DFT results

| formula | symmetry | theory | result | experiment |
|---|---|---|---|---|
| Na4MnAsCl3 | P4/nmm | PBE | net magnetic moment 0.0 μB/atom | - |
| MgLiSCl | P4/mmm | r2SCAN | density 2.38 g/cm³; energy above competing phases 55 meV/atom | - |
| hcp Mg | P6₃/mmc | r2SCAN | lowest optical phonon at the zone centre (negative if imaginary) 133.7 cm⁻¹; resistivity from phonons at 300 K (in the basal plane) 4.390 μΩ cm; resistivity from phonons at 300 K (along c) 3.725 μΩ cm; electrons' mean free path at 300 K 26.91 nm | resistivity = 4.5 μΩ cm (hexagonal, single crystal, in the basal plane, 298 K), resistivity = 3.77 μΩ cm (single crystal, along c, 291 K) |
| CaLiH₃ | Pnma | r2SCAN | formation energy -0.6 eV/atom | - |